Calculated properties

Compound, Symmetry, Case, Functional, Result
Mg1 Se2 Zn1, "I-42d, No. 122", "neutral Zn vacancy (V_{Zn}), Zn-rich", r²SCAN+rVV10, unrelaxed formation energy 4.33 eV; change of net moment 2 μB
Cd4 Mg1 S5, "I-4, No. 82", "neutral S vacancy (V_{S}), site 2c at 0 0.5 0.25, S-rich", r²SCAN+rVV10, unrelaxed formation energy 3.75 eV; change of net moment 0.0 μB
Ge1 In4 Sb2 Te1, "I-42m, No. 121", "neutral Ge vacancy (V_{Ge}), Ge-rich", r²SCAN+rVV10, unrelaxed formation energy 2.34 eV; change of net moment 0.0 μB
Al2 Sn2 Sr3, "Immm, No. 71", "neutral Sn vacancy (V_{Sn}), Sn-rich", r2SCAN, unrelaxed formation energy 3.07 eV